hexagonal Ti2AlN(0001)/orthorhombic KAs(010) interface / r2SCAN+rVV10 / shortest interatomic distance across the interface 2.46 Å / interface dipole (ID) 2.83 eV